Simulation summary

Within r2SCAN, BiCuO2F in P4mm is found to have a bulk elastic modulus of 85 GPa.
Within r2SCAN, Mg3RuO6 in R-3 is found to have a C15 of 23.0 GPa.